First-principles data

cubic calcium lanthanum arsenide (CaLa3As4) in Pm-3m, #221 by r2SCAN+rVV10 -> ε″ (interband, 0.5 eV) 16, ε″ (interband, 0.75 eV) 7.1, ε″ (interband, 1 eV) 6.4, ε″ (interband, 1.25 eV) 7.2, ε″ (interband, 1.5 eV) 7.0, ε″ (interband, 2 eV) 5.2
beta-gallium oxide, Ir substitutional on Ga (Ir_Ga), Wyckoff position 4i (0.34, 0, 0.19) by r2SCAN with HSE06 band edges (remark: further charges may be stable) -> zero-phonon line (ZPL) for hole capture at q = 0 2.43 eV, relaxation energy E_rel (hole capture, initial charge 0) 0.72 eV, mean energy of the phonons coupled to hole capture by a centre of charge 0 78 meV, Huang–Rhys factor S (lower bound, hole capture, q = 0) 9.2, emission peak energy for radiative hole capture in charge state 0 1.71 eV
CsGeB3O7 in Pna21, on the r2SCAN structure by HSE06 -> calculated lowest direct bandgap 6.72 eV; vs expt.: band gap = 5.76 eV
SrGaP in P4/nmm by MS-B86bl -> average volume per atom 28.1 A^3/atom
Mn2O3 in P-1 by r2SCAN+U -> E_f -1.96 eV/atom; vs expt.: Mn2O3 (phase not stated): formation enthalpy = -959 kJ/mol (298 K)
Ni3N in P6322 by r2SCAN -> 450 nm reflectance 48 %, 550 nm reflectance 53 %, 633 nm reflectance 56 %, 650 nm reflectance 57 %
monoclinic silicon ditelluride in P2_1/c, #14 by r2SCAN+rVV10 -> calculated Eg 0.96 eV
amorphous Si74Li20Ca6 oxide by r2SCAN+rVV10 (remark: a learned potential made the glass; this method failed its lab check; its conductivities tend to be low) -> κ at 300 K in the Allen-Feldman model 0.927 W/(m·K), α(300 K) 0.500 mm²/s
BaAl2Si2 in Cmcm by HSE06 -> calculated Eg 0.00 eV
monoclinic barium zinc iron fluoride (BaZnFeF7) in P2_1/c, #14 by r2SCAN+U shifted to the HSE06 gap -> 589 nm refractive index along an indicatrix axis inclined at 33° to a 1.56, refractive index along the b axis at 589 nm 1.57, principal index of refraction at λ = 589 nm with vibration direction 36° from c 1.58
Ce2NSCl2 in Pmc21 by r2SCAN+rVV10 -> total magnetic moment per atom 0.17 μB per atom
tetragonal La-Mg-Al compound LaMgAl3 in I-4m2, #119 by r2SCAN -> shear modulus 41.6 GPa, Young's modulus E 103 GPa, ν 0.24, density 3.61 g/cm^3, bulk modulus 64.9 GPa, universal anisotropy index A^U 0.17
monoclinic silver palladium chromium sulfide (Ag2PdCr2S6) in C2/m, #12, 600 K by r2SCAN -> lattice component of thermal conductivity (κl) 2.5 W/(m·K), isotopically pure lattice thermal conductivity 2.5 W/(m·K), κL at 100 nm grain size 2.2 W/(m·K), thermal diffusivity of the lattice 1.3 mm²/s, CV 1.97 MJ/(m³ K), heat-capacity-weighted anharmonic linewidth-to-frequency ratio in percent 6.4
rhombohedral O24P6Sb2Ti3 in R3, #146 by r2SCAN -> bandgap pressure coefficient αP 36.0 meV/GPa, calculated hydrostatic deformation potential of the gap (dE_g/dlnV) -1.78 eV, calculated dE_g^dir/d ln V -1.46 eV, bulk modulus 49.3 GPa
nickelphosphide (trinickel phosphide) by r2SCAN -> rms displacement of Ni along c at 298 K 0.076 Å, u_rms,⊥c(Ni, 298 K) 0.078 Å, rms displacement of P along c at 298 K 0.069 Å, u_rms,⊥c(P, 298 K) 0.069 Å
tetragonal scandium titanium cobalt silicide (Sc2TiCo5Si2) in P4/mbm, #127 by r2SCAN -> E_f -0.49 eV/atom